At the PET-OMAD-S (machine-learned potential) level, Zr2HfSe3Te3 (P31m, No. 157) (remark: doubtful: it includes the strain energy of another functional's geometry) shows an excess enthalpy over a mechanical mixture of P3m1 ZrSeTe and P3m1 HfSeTe of 0.338 meV atom⁻¹.